DFT results

r2SCAN meta-GGA run on Ti4NbW3Cu4 in P-1, No. 2 finished: cell volume V (Z = 2) = 354.8 Å³
r2SCAN meta-GGA run on Zr2N2Se in P-3m1 finished: cell volume V (Z = 1) = 76.80 Å³
vdW-DF-cx run on arsenic in R-3m, No. 166 finished: cell volume V (hexagonal axes) = 629.9 Å³, number of atoms in the cell = 24
MACE-MPA-0 (machine-learned potential) run on SnPb2GeSe4 in P4/mmm, No. 123 finished: cell volume V = 223.4 Å³, number of formula units Z = 1
r2SCAN+D3(BJ) run on AuAlS2 in Ibam, No. 72 finished: cell volume V (16 atoms) = 339.7 Å³, volume per atom = 21.23 Å³
GFN1-xTB (tight binding) run on ordered Sn0.3Ge0.7 in I-4m2, No. 119 finished: cell volume V (20 atoms) = 536.3 Å³
r2SCAN+rVV10 run on ordered Cd0.6Zn0.4Te0.2Se0.8 in Imm2, No. 44 finished: cell volume V (20 atoms) = 536.8 Å³, volume per atom = 26.84 Å³
SevenNet-l3i5 (machine-learned potential) run on dicalcium silicate in C2/c, No. 15 finished: cell volume V = 391.5 Å³, number of formula units Z = 4
r2SCAN+D3(BJ) run on LiYTe2 in R3m, No. 160 finished: cell volume V (hexagonal axes) = 435.9 Å³, number of formula units Z = 3
r2SCAN meta-GGA run on LiSc2TaO6 in Pmn21 finished: cell volume V = 232.2 Å³, number of atoms in the cell = 20
r2SCAN meta-GGA run on Ta2O5 in Pmmn finished: cell volume V = 193.4 Å³, number of formula units Z = 2
HSE06 hybrid DFT run on MnSbSe2Br in Pnma, No. 62 (remark: not the ground state) finished: cell volume V = 529.0 Å³, number of atoms in the cell = 20, volume per atom = 26.45 Å³
DFT (PBEsol) run on platinum dibismuthide in C2/m, No. 12 finished: cell volume V = 301.9 Å³, number of atoms in the cell = 12
WC run on PbMg3Zn2Se6 in Cm, No. 8 finished: cell volume V (24 atoms) = 603.3 Å³
PET-OMAD-S (machine-learned potential) run on LaPd2Si2 in I4/mmm, No. 139 finished: cell volume V (Z = 2) = 177.1 Å³
DFT (PBEsol) run on Co8Ru in I4/mmm, No. 139 finished: cell volume V = 193.7 Å³, number of atoms in the cell = 18, volume per atom = 10.76 Å³
Stillinger-Weber (force field) run on Hg2Cd5S6Te in R3m, No. 160 finished: cell volume V (hexagonal axes, Z = 3) = 1095 Å³
r2SCAN+rVV10 run on CdI2-type magnesium iodide finished: cell volume V = 102.8 Å³, number of atoms in the cell = 3, volume per atom = 34.28 Å³
DFT (PBEsol) run on AgZn5 in P-62m finished: cell volume V (Z = 1) = 85.61 Å³
r2SCAN meta-GGA run on Y8O10(O2)F2 in Cm, No. 8 finished: cell volume V = 580.8 Å³, number of atoms in the cell = 44
r2SCAN meta-GGA run on Mn6IrAl in Amm2, No. 38 finished: cell volume V (Z = 2) = 227.7 Å³
optPBE-vdW run on Ti2Pt3Zn2 in R-3m, No. 166 finished: cell volume V (hexagonal axes) = 350.4 Å³, number of formula units Z = 3
r2SCAN meta-GGA run on MnIr2Al4 in R-3m, No. 166 finished: cell volume V (hexagonal axes) = 313.1 Å³, number of atoms in the cell = 21
DFT-LDA run on In2WO6 in I-42m finished: cell volume V = 223.6 Å³, number of formula units Z = 2
PET-OMat-S (machine-learned potential) run on Ca6BiPbN2 in Fm-3m, No. 225 finished: cell volume V = 953.5 Å³, number of atoms in the cell = 40
r2SCAN+U run on ferric arsenate in C2221, No. 20 finished: cell volume V (Z = 4) = 386.4 Å³, volume per atom = 16.10 Å³
HSEsol run on Y2Co2Cu in Immm (remark: doubtful) finished: cell volume V (10 atoms) = 184.1 Å³
MACE-MPA-0 (machine-learned potential) run on Ba2SrRuS6 in I4/m, No. 87 finished: cell volume V (Z = 2) = 514.0 Å³
PET-OMat-S (machine-learned potential) run on spinel ZnCr2Se4 finished: cell volume V (Z = 8) = 1189 Å³
DFT (PBE) run on In3AlN3As in Pmmm, No. 47 finished: cell volume V = 121.5 Å³, number of formula units Z = 1, volume per atom = 15.18 Å³
r2SCAN meta-GGA run on SrInAlTe2Se2 in Pnc2, No. 30 finished: cell volume V (Z = 2) = 454.5 Å³
r2SCAN meta-GGA run on Sr4CoPd3 in Amm2, No. 38 finished: cell volume V (16 atoms) = 444.3 Å³, volume per atom = 27.77 Å³